{"formula": "CsEr6CI12", "sg": "R-3", "xc": "r²SCAN+rVV10", "sizes of spin moments without 4f moments (with spin-orbit coupling, C) [μB]": 0.18}
{"formula": "Dy2Co(SO4)2(TeO3)2", "sg": "P-1", "xc": "r²SCAN+U", "sizes of spin moments without 4f moments (with spin-orbit coupling, Co) [μB]": 2.63, "net spin moment without 4f moments (with spin-orbit coupling) [μB per formula unit]": 3.00}